{"compound": "C7H6N2O2S", "space_group": "#33", "method": "r2SCAN+rVV10", "energy above the convex hull [meV per atom]": 387, "cohesive energy [eV per atom]": 4.86, "ρ [g/cm^3]": 1.54}
{"compound": "K2TbTmO4", "space_group": "P2/m", "method": "DFT-r2SCAN", "remark": "4f levels left out", "energy above the convex hull [meV per atom]": 4, "ρ [g/cm^3]": 6.18}
{"compound": "LaGaGe2O7", "space_group": "#14", "method": "DFT-r2SCAN", "energy above the convex hull [meV per atom]": 4, "cohesive energy [eV per atom]": 5.51, "ρ [g/cm^3]": 5.50}
{"compound": "SrGa2S4", "space_group": "Fddd", "method": "DFT-r2SCAN", "energy above the convex hull [meV per atom]": 0.0, "cohesive energy [eV per atom]": 4.13, "ρ [g/cm^3]": 3.55}
{"compound": "cesium zinc phosphate", "space_group": "#33", "method": "DFT-r2SCAN", "energy above the convex hull [meV per atom]": 0.0, "cohesive energy [eV per atom]": 4.73, "ρ [g/cm^3]": 4.14}
{"compound": "Na2Au2UTe4", "space_group": "#12", "method": "r2SCAN+rVV10", "energy above the convex hull [meV per atom]": 42, "cohesive energy [eV per atom]": 3.61, "ρ [g/cm^3]": 7.89}
{"compound": "YCuF6", "space_group": "#148", "method": "DFT-r2SCAN", "energy above the convex hull [meV per atom]": 58, "cohesive energy [eV per atom]": 4.68, "ρ [g/cm^3]": 4.02}
{"compound": "Ca2MnInO5", "space_group": "P21", "method": "r2SCAN+U", "energy above the convex hull [meV per atom]": 81, "ρ [g/cm^3]": 4.85}
{"compound": "MnZr(BO3)2", "space_group": "#148", "method": "r2SCAN+U", "energy above the convex hull [meV per atom]": 9, "ρ [g/cm^3]": 4.21}
{"compound": "lithium aluminum hydride", "space_group": "#88", "method": "r2SCAN+rVV10", "energy above the convex hull [meV per atom]": 35, "cohesive energy [eV per atom]": 2.65, "ρ [g/cm^3]": 1.20, "measured": "LiAlH4 (P21/c): cohesive energy = 1472.7 kJ/mol (298.15 K, atomisation enthalpy at 298 K), density = 0.92 g/cm³"}
{"compound": "monoclinic germanium dioxide", "method": "DFT-r2SCAN", "energy above the convex hull [meV per atom]": 29, "cohesive energy [eV per atom]": 4.98, "ρ [g/cm^3]": 6.31, "measured": "GeO2 (amorphous): density = 3.647 g/cm³; GeO2 (phase not stated): cohesive energy = 5.01 eV per atom (heats of formation)"}
{"compound": "rubidium acetylide", "space_group": "#62", "method": "DFT-r2SCAN", "energy above the convex hull [meV per atom]": 217, "cohesive energy [eV per atom]": 4.00, "ρ [g/cm^3]": 2.98}